First-principles data

| compound | symmetry | theory | result |
|---|---|---|---|
| SrPb3 | Pm-3m, #221 | r²SCAN | unit cell volume 125.4 Å³; number of atoms in the cell 4 |
| HfGeN2 | P-6m2, #187 | GGA-PBE | cell volume V 50.89 Å³; number of formula units Z 1 |
| FeRhNi2 | Pmm2, #25 | GGA-PBE | volume of the unit cell 96.94 Å³; number of formula units Z 2 |
| Ca2Cu3O5 | Cmmm, #65 | rev-vdW-DF2 | unit cell volume (Z = 2) 236.8 Å³; volume per atom 11.84 Å³ |